Computed values

B1 ZnS; PBE; relative energy vs. the sphalerite-type polymorph: 316.4 meV atom⁻¹